Computed values

r²SCAN gives MgZnIn14 (P4/mmm) a real relative permittivity (n² − k²) at 633 nm of -43 and an ε_2 at 633 nm of 15.

r²SCAN gives Rh4AgIn5 (P4/mmm) a real relative permittivity (n² − k²) at 633 nm of -2.7 and an ε_2 at 633 nm of 14.

r²SCAN gives Pd₃AgAu₄ (I4/mmm, #139) a real relative permittivity (n² − k²) at 633 nm of -8.2 and an ε_2 at 633 nm of 15.

r²SCAN predicts that Co₃Pt (Pmm2, #25) has a real relative permittivity (n² − k²) at 633 nm of -12 and an ε_2 at 633 nm of 36.